DFT results

r²SCAN+rVV10 run on Mo2C(101) deposited on YSF(0001) finished: d_min (film–substrate) = 2.04 angstrom, interface dipole barrier = -0.60 eV
r²SCAN run on Ca(SCN)2 in C2/c finished: calculated smallest direct gap = 3.98 eV
r²SCAN+rVV10 and r²SCAN run on InGaS3 in Cmc2_1, orthorhombic (remark: signs depend on the cell's orientation) finished: e15 coefficient = 0.12 C/m2, e24 coefficient = 0.05 C/m2, e31 coefficient = -0.04 C/m2, e32 coefficient = 0.03 C/m2, e33 coefficient = -0.24 C/m2
HSE12 run on Ca3Ir2Ge4 in C2/m, monoclinic, iridium-site manganese, 1 in 8 finished: electronic DOS in a window of about ±0.4 eV centered on the Fermi energy = 0.304 states/eV per atom, spin polarization ratio near the Fermi energy = -1.00 %, total spin moment ms of the cell = 3.78 μB, maximum local spin moment = 3.943 μB
r²SCAN run on slawsonite (strontium aluminosilicate) finished: effective hole mass along a direction tilted 5° from the c axis = 9.0 m_e, effective mass of holes in the b direction = 15 m_e, effective mass of holes at 5° to the bc-plane normal = 18 m_e
PBEsol run on HgTl2SnI4 in C2/m, (010) surface, 4.6 Å film finished: surface energy per unit area = 0.13 J m-2
HSE06+BSE run on CsTiO6Cl in P312, trigonal, +1.2% biaxial strain in the (0001) plane finished: binding energy of the lowest Q = 0 exciton = 1.060 eV
r²SCAN run on scandium carbonate in R32, rhombohedral finished: formation energy = -2.28 eV atom⁻¹
HSE06 run on AuRhS2 (01-12) surface in R-3m, rhombohedral, S-terminated, with AuRh beneath, from the bulk band edges finished: conduction band minimum below the vacuum level = 4.62 eV
HSE06 + spin-orbit coupling run on CaIn2P2 in R-3m, rhombohedral finished: ratio of a-axis electrical conductivity to relaxation time at 600 K without doping = 5.4e-05 ×10¹⁸ per Ω m s, ratio of a-axis electrical conductivity to relaxation time at 900 K without doping = 0.0043 ×10¹⁸ per Ω m s
HISS run on GaB2P2Sb in P3m1, trigonal finished: calculated Eg^dir = 1.660 eV, hole effective mass (harmonic mean over directions) = 0.242 m_e, Hill-averaged shear modulus GH = 96.28 GPa, VRH Young's modulus = 228.0 GPa, elastic tensor component C11 = 249.2 GPa, elastic tensor component C12 = 54.41 GPa
r²SCAN+rVV10 run on Ca3RhBi3 in C2/m finished: Rh 4d PDOS per atom integrated over occupied states = 8.7, normalized first moment of the occupied Rh 4d projected density of states about EF = -2.11 eV, Bi 6s PDOS per atom integrated over occupied states = 1.8, normalized first moment of the occupied Bi 6s projected density of states about EF = -11.10 eV, Bi 6p PDOS per atom integrated over occupied states = 4.1, normalized first moment of the occupied Bi 6p projected density of states about EF = -2.65 eV
r²SCAN+U+rVV10 run on CsDyMnBr6 in P312 (remark: 4f levels left out) finished: ΔE_hull = 45 meV atom⁻¹, D_calc = 3.97 g/cm3, total magnetization excluding 4f moments = 5 μB per formula unit
r²SCAN+rVV10 run on GaP(110) deposited on Cu3NbS4(110) finished: W_sep = 0.759 J m-2, d_min (film–substrate) = 2.21 angstrom, interface dipole barrier = -1.28 eV
r²SCAN+rVV10 with HSE06 band edges run on AgCuCdSiTe4 in I-4, interstitial H finished: (+/-) thermodynamic transition level above the valence band edge = 0.45 eV, (+/-) thermodynamic transition level below the conduction band edge = 0.72 eV
r²SCAN+rVV10 run on Tl2Se3 in C2/c finished: effective mass of holes in the b direction = 0.53 m_e, effective hole mass along a direction tilted 2° from the c axis = 0.66 m_e, effective mass of holes at 2° to the bc-plane normal = 3.0 m_e